First-principles data

[DFT (PBEsol)] Mg2Cd (space group Fm-3m, #225) (remark: doubtful): unit-cell volume = 296.7 Å³, number of atoms in the cell = 12, volume per atom = 24.72 Å³
[HSE06 hybrid DFT] MgTl2Se4 (space group P-42m, #111): unit-cell volume = 208.4 Å³, number of atoms in the cell = 7